Task: estimate the r²SCAN+U result for CrMnO₆Te (C2/c).
Answer: sizes of spin moments (with spin-orbit coupling, Mn) 3.63 μB, sizes of spin moments (with spin-orbit coupling, Cr) 2.33 μB and net spin moment (with spin-orbit coupling) 7.00 μB per formula unit

Q: What does r²SCAN+rVV10 with HSE06 band edges give for the V_{Te} defect in gallium(III) telluride (Ga₂Te₃) (Cc) (4a position with (x, y, z) = (0.13, 0.42, 0.36))?
A: The emission width at 300 K (hole capture at charge -1) is 0.29 eV.

Task: estimate the G0W0@r²SCAN (with r²SCAN's spin-orbit coupling added) result for Hf₂O₁₂Rb₄Sn₂Zr (P-3m1).
Answer: calculated least direct gap by G0W0 with spin-orbit coupling 4.65 eV and calculated excess of the least direct gap over the band gap by G0W0 with spin-orbit coupling 0.00 eV

Task: estimate the r2SCAN result for lanthanum ruthenium rhodium boride (La₂RuRh₄B₄) (Fmmm).
Answer: absorption of a small sphere in water (400 to 700 nm) 14 μm²/μm³ and absorption of a small sphere in water (700 to 1350 nm) 4.2 μm²/μm³